Simulation summary

Within r2SCAN, orthorhombic CuLaSi3Y (space group Fmmm, No. 69) is found to have a bulk resistivity times mean free path along the axis where the product is largest of 35.0 ×10⁻¹⁶ Ω m².
cubic Al3As7O18 (space group P-43n, No. 218) was studied in r2SCAN, where its incompressibility equals 57 GPa.
trigonal MoSe2Te6W3 (space group P3m1, No. 156) was studied in r2SCAN+rVV10, where its V/N equals 24.4 Å3/atom.
monoclinic MoO7SeZn2 (space group P21, No. 4) was studied in HSEsol, where its E_f equals -1.55 eV/atom.
Within r2SCAN, rhombohedral GaNiO6Si2 (space group R3, No. 146) (R3 chemical order, 46% hetero-pairs) is found to have a mean density of states in a window of roughly ±0.4 eV centred on E_F of 0.262 states/eV per atom, a spin polarization P close to the Fermi level of -86.98 % and a maximum atom-resolved spin moment of 1.384 Bohr magnetons.
Within r2SCAN+rVV10 shifted to the HSE06 gap, orthorhombic Ba2MnS5Zr (space group Cmc21, No. 36) is found to have a real part of the refractive index for E ∥ a at 589 nm of 2.77, a RI at 589 nm (along b) of 2.77 and a refractive index for 589 nm light polarised parallel to the c-axis of 2.53.
monoclinic InTe4Y2 (space group C2/m, No. 12) was studied in r2SCAN+rVV10, where its Fermi-level density of states g(E_F) in the presence of SOC equals 0.33 per eV per atom.
Within r2SCAN with HSE06 band edges, a Sr-for-Ag substitution (Sr_Ag) in delafossite AgO2Sc (space group R-3m, No. 166) (in equilibrium with the competing phases the host would decompose into) (remark: further charges may be stable) is found to have a formation energy with the Fermi level at midgap of 2.27 eV.